According to r2SCAN meta-GGA, Hg<sub>2</sub>ZrMg (P4/mmm, #123) has an average Bader charge of Mg of 1.56 e, an average Bader charge of Zr of 1.22 e and an average Bader charge of Hg of -1.39 e.